DFT results

- Na2Ti2Sb2O (I4/mmm): optB86b-vdW net spin moment 0.00 μB/atom
- CuRh3O6 (R3): r²SCAN net spin moment 0.20 μB/atom
- AgFeO2 (No. 122): r²SCAN net spin moment 0.00 μB/atom
- V3FeAs4 (Pm): r²SCAN net spin moment 0.00 μB/atom
- Eu2NpO6Sr (No. 12): r2SCAN+U net spin moment 0.00 μB/atom
- Cl8CsNpRb2 (No. 10): r2SCAN+rVV10 net spin moment 0.28 μB/atom
- Pd6RhV (No. 123): LDA net spin moment 0.00 μB/atom
- Li2PbRuF8 (C2/m): r²SCAN net spin moment 0.00 μB/atom
- BaCoF4 (No. 36): PBE0 (remark: in its own antiferromagnetic order) net spin moment 0.00 μB/atom
- D022 VPd3 (I4/mmm), -2% biaxial strain in the (001) plane: HISS net spin moment 0.66 μB/atom
- NiO4Sb (No. 109): r²SCAN net spin moment 0.17 μB/atom
- C4CoSr2 (No. 2): r²SCAN net spin moment 0.00 μB/atom
- AgO10P2V2 (No. 14): r2SCAN+U net spin moment 0.00 μB/atom
- Au5Cr (No. 10): AM05 (remark: not the ground state) net spin moment 0.71 μB/atom
- AmO6SbYb2 (No. 14): r²SCAN net spin moment 0.60 μB/atom
- FeIn5Yb (No. 123): r²SCAN (remark: not the ground state; 4f moments left out) net spin moment 0.33 μB/atom
- Ba2Cr3O8Y (No. 123): r2SCAN+U net spin moment 0.24 μB/atom
- Be2MgP2 (No. 164): r²SCAN net spin moment 0.00 μB/atom
- N6ScY5 (No. 12): r2SCAN+rVV10 net spin moment 0.00 μB/atom
- Be2I6Pd (No. 12): optB86b-vdW net spin moment 0.00 μB/atom
- Fe2Ge2La3N3 (No. 139): r²SCAN net spin moment 0.44 μB/atom
- Mn2NbTe6 (No. 12), -1.6% equibiaxial strain in (010): HSE06 net spin moment 0.66 μB/atom
- FeO8S2 (No. 12): r2SCAN+U+rVV10 net spin moment 0.55 μB/atom
- T2-phase B2GeTa5: r²SCAN net spin moment 0.00 μB/atom